DFT results

Calculations on zinc-blende GaAs (F-43m) with DFT (PBE) yield a conventional cell volume (8 atoms) of 190.1 Å³.
With MACE-MPA-0 (machine-learned potential), we obtain for BaScAuS$_3$ (P2$_1$/m) a unit cell volume (Z = 2) of 285.3 Å³.
Calculations on Cs2SnPbSe6 (P1) with r2SCAN meta-GGA yield a unit cell volume of 368.2 Å³ and a number of formula units Z of 1.
Calculations on PdGaSn (F-43m) with r2SCAN meta-GGA yield a cell volume (Z = 4) of 239.7 Å³.